When SrAl2Ge2O8 [P-3, trigonal] is calculated with r2SCAN, the vib. entropy (50 K) is 18 J/(mol K), the vib. entropy (100 K) is 65 J/(mol K), the vib. entropy (200 K) is 160 J/(mol K), the vib. entropy (298 K) is 240 J/(mol K), the vib. entropy (600 K) is 424 J/(mol K) and the vib. entropy (1000 K) is 577 J/(mol K).

We ran r2SCAN on BaSc2S4 [Pnma] and found that its vib. entropy (50 K) is 14.7 J/(mol K), its vib. entropy (100 K) is 58.1 J/(mol K), its vib. entropy (200 K) is 142.1 J/(mol K), its vib. entropy (298 K) is 203.0 J/(mol K), its vib. entropy (600 K) is 319.2 J/(mol K) and its vib. entropy (1000 K) is 407.4 J/(mol K).

We ran r2SCAN on Ba2Lu2O5 [Ima2, orthorhombic] and found that its vib. entropy (50 K) is 29.7 J/(mol K), its vib. entropy (100 K) is 86.4 J/(mol K), its vib. entropy (200 K) is 184.5 J/(mol K), its vib. entropy (298 K) is 257.4 J/(mol K), its vib. entropy (600 K) is 401.4 J/(mol K) and its vib. entropy (1000 K) is 513.0 J/(mol K).

When Ba3Rh2O9 [R-3c] is calculated with r2SCAN, the vib. entropy (50 K) is 35 J/(mol K), the vib. entropy (100 K) is 106 J/(mol K), the vib. entropy (200 K) is 235 J/(mol K), the vib. entropy (298 K) is 339 J/(mol K), the vib. entropy (600 K) is 554 J/(mol K) and the vib. entropy (1000 K) is 727 J/(mol K).

When SnB4S7 [Pmn21] is calculated with r2SCAN, the vib. entropy (50 K) is 16 J/(mol K), the vib. entropy (100 K) is 54 J/(mol K), the vib. entropy (200 K) is 143 J/(mol K), the vib. entropy (298 K) is 221 J/(mol K), the vib. entropy (600 K) is 397 J/(mol K) and the vib. entropy (1000 K) is 541 J/(mol K).

When 2H-AuAlO2 [P63/mmc, hexagonal] is calculated with r2SCAN, the vib. entropy (50 K) is 6.4 J/(mol K), the vib. entropy (100 K) is 20.4 J/(mol K), the vib. entropy (200 K) is 48.8 J/(mol K), the vib. entropy (298 K) is 74.8 J/(mol K), the vib. entropy (600 K) is 133.2 J/(mol K) and the vib. entropy (1000 K) is 181.6 J/(mol K).

We ran r2SCAN on BaGa2SiS6 [P1, triclinic] and found that its vib. entropy (50 K) is 38 J/(mol K), its vib. entropy (100 K) is 103 J/(mol K), its vib. entropy (200 K) is 214 J/(mol K), its vib. entropy (298 K) is 296 J/(mol K), its vib. entropy (600 K) is 458 J/(mol K) and its vib. entropy (1000 K) is 583 J/(mol K).

When α′-Ag3In is calculated with r2SCAN, the vib. entropy (50 K) is 33.2 J/(mol K), the vib. entropy (100 K) is 83.2 J/(mol K), the vib. entropy (200 K) is 146.4 J/(mol K), the vib. entropy (298 K) is 185.2 J/(mol K), the vib. entropy (600 K) is 254.0 J/(mol K) and the vib. entropy (1000 K) is 305.2 J/(mol K).

When Y2GeSe4 [Fd-3m, cubic] is calculated with r2SCAN+rVV10, the vib. entropy (50 K) is 41.3 J/(mol K), the vib. entropy (100 K) is 111.3 J/(mol K), the vib. entropy (200 K) is 213.5 J/(mol K), the vib. entropy (298 K) is 279.3 J/(mol K), the vib. entropy (600 K) is 399.0 J/(mol K) and the vib. entropy (1000 K) is 487.9 J/(mol K).

When NiInCr4S8 [F-43m, cubic] is calculated with r2SCAN, the vib. entropy (50 K) is 21 J/(mol K), the vib. entropy (100 K) is 87 J/(mol K), the vib. entropy (200 K) is 232 J/(mol K), the vib. entropy (298 K) is 349 J/(mol K), the vib. entropy (600 K) is 575 J/(mol K) and the vib. entropy (1000 K) is 750 J/(mol K).

When Li3OBr antiperovskite is calculated with r2SCAN, the vib. entropy (50 K) is 7.0 J/(mol K), the vib. entropy (100 K) is 27.0 J/(mol K), the vib. entropy (200 K) is 72.5 J/(mol K), the vib. entropy (298 K) is 110.5 J/(mol K), the vib. entropy (600 K) is 189.0 J/(mol K) and the vib. entropy (1000 K) is 251.0 J/(mol K).

When Sr2MnO3F [P4/nmm, tetragonal] is calculated with r2SCAN+U, the vib. entropy (50 K) is 11.2 J/(mol K), the vib. entropy (100 K) is 46.9 J/(mol K), the vib. entropy (200 K) is 116.9 J/(mol K), the vib. entropy (298 K) is 172.2 J/(mol K), the vib. entropy (600 K) is 283.5 J/(mol K) and the vib. entropy (1000 K) is 369.6 J/(mol K).